DFT results

According to r2SCAN, the NiAg2Cu4 (100) surface in #107 (t_film = 4.1 Å) (remark: doubtful) has a near-Fermi-level density of states (DOS, window half-width ≈ 0.2 eV) of 0.406 states/eV per atom and a spin polarization near EF of -14.77 %.
According to r2SCAN+SOC, Ti4AuSnC2 in #187 has a near-Fermi-level density of states (DOS, window half-width ≈ 0.2 eV) of 0.589 states/eV per atom.
At the r2SCAN-L level, VAu in #129 (at 16 GPa) shows a near-Fermi-level density of states (DOS, window half-width ≈ 0.2 eV) of 0.732 states/eV per atom, an average band velocity magnitude at EF of 3.158 10⁵ m/s, a spin polarization near EF of 13.95 % and a largest local spin magnetic moment μ_spin of 0.695 μB.
According to r2SCAN+SOC, CaCuAsN in P4/nmm has a near-Fermi-level density of states (DOS, window half-width ≈ 0.2 eV) of 0.192 states/eV per atom.
According to HISS, Pd4Ag3Sn2 in #12 has a near-Fermi-level density of states (DOS, window half-width ≈ 0.2 eV) of 0.217 states/eV per atom.
According to r2SCAN, Tl4GeBi2S in #121 has a near-Fermi-level density of states (DOS, window half-width ≈ 0.2 eV) of 0.179 states/eV per atom.
At the PBEsol level, Co4Zn3Sn in #139 (fixed Rh4Zn3Sn cell) shows a near-Fermi-level density of states (DOS, window half-width ≈ 0.2 eV) of 0.925 states/eV per atom.
According to HSE06, Ti2RuAl5 in #65 has a near-Fermi-level density of states (DOS, window half-width ≈ 0.2 eV) of 0.493 states/eV per atom.
At the r2SCAN+rVV10 level, Nb7Cr in #139 shows a near-Fermi-level density of states (DOS, window half-width ≈ 0.2 eV) of 1.278 states/eV per atom.
According to PBEsol+SOC, PuRh2Si2 in #139 (+1% isotropic strain within the (100) plane) (remark: not the ground state) has a near-Fermi-level density of states (DOS, window half-width ≈ 0.2 eV) of 1.510 states/eV per atom, a largest local spin magnetic moment μ_spin of 4.555 μB and a maximum magnitude of the site-projected orbital moment of 2.590 μB.
At the optB88-vdW level, the Zr6RuIn (10-10) surface in #148 (t_film = 9.3 Å) shows a near-Fermi-level density of states (DOS, window half-width ≈ 0.2 eV) of 1.177 states/eV per atom.
At the LDA level, TaNi4Al5 in P4/mmm shows a near-Fermi-level density of states (DOS, window half-width ≈ 0.2 eV) of 0.393 states/eV per atom.
At the r2SCAN level, Si2CGe in Pmn21 (+2.4% uniaxial strain along [010]) shows a near-Fermi-level density of states (DOS, window half-width ≈ 0.2 eV) of 0.160 states/eV per atom, an energy relative to the unstrained structure of 5.152 meV per atom and a stress along the uniaxial loading direction (positive for tension) of 4.458 GPa.
At the WC level, MnAl in #221 shows a near-Fermi-level density of states (DOS, window half-width ≈ 0.2 eV) of 1.032 states/eV per atom, an average band velocity magnitude at EF of 2.661 10⁵ m/s, a spin polarization near EF of -82.34 % and a largest local spin magnetic moment μ_spin of 1.825 μB. When MnAl (τ, P4/mmm) is measured, the ordered moment is 1.94 μB (for Mn).
According to vdW-DF-C09, Ti2MoSe2Te4 in P3m1 (on the lattice of W2MoSe2Te4) has a near-Fermi-level density of states (DOS, window half-width ≈ 0.2 eV) of 0.577 states/eV per atom.
At the vdW-DF3-opt2 level, Cu4Al in C2/m shows a near-Fermi-level density of states (DOS, window half-width ≈ 0.2 eV) of 0.294 states/eV per atom.
At the SOGGA11 level, TiNb6In in #200 shows a near-Fermi-level density of states (DOS, window half-width ≈ 0.2 eV) of 1.302 states/eV per atom.
At the r2SCAN level, Cu3Ga in Fm-3m shows a near-Fermi-level density of states (DOS, window half-width ≈ 0.2 eV) of 0.256 states/eV per atom, an average band velocity magnitude at EF of 12.27 10⁵ m/s, a G_Hill of 34.05 GPa, a Young's modulus (Voigt–Reuss–Hill average) of 94.86 GPa, a single-crystal elastic constant C11 of 151.2 GPa and a single-crystal elastic constant C12 of 146.0 GPa.
At the r2SCAN-L level, rock-salt CdO (-2.4% uniaxial deformation along [001], cell otherwise fixed) shows a near-Fermi-level density of states (DOS, window half-width ≈ 0.2 eV) of 0.124 states/eV per atom, an energy relative to the unstrained structure of 6.337 meV per atom and a stress along the uniaxial loading direction (positive for tension) of -5.890 GPa.
At the PBEsol+SOC level, CoPt2Cu in P4/mmm shows a near-Fermi-level density of states (DOS, window half-width ≈ 0.2 eV) of 0.798 states/eV per atom, a largest local spin magnetic moment μ_spin of 1.893 μB and a maximum magnitude of the site-projected orbital moment of 0.056 μB.
According to LDA, Zr2TiN in #194 has a near-Fermi-level density of states (DOS, window half-width ≈ 0.2 eV) of 0.999 states/eV per atom.
According to r2SCAN, W5Al2C3 in #166 has a near-Fermi-level density of states (DOS, window half-width ≈ 0.2 eV) of 0.603 states/eV per atom.
At the MN12-SX level, Zr3NbAl2C2 in P3m1 shows a near-Fermi-level density of states (DOS, window half-width ≈ 0.2 eV) of 0.238 states/eV per atom.
According to rVV10, W2ZrS5Te in #156 has a near-Fermi-level density of states (DOS, window half-width ≈ 0.2 eV) of 0.252 states/eV per atom.